1. Ga2Ir3B (Pmm2): r2SCAN meta-GGA cell volume (Z = 1) 79.24 Å³, volume per atom 13.21 Å³
2. Fe2LiF6 (C2): r2SCAN+U cell volume 612.4 Å³, number of atoms in the cell 54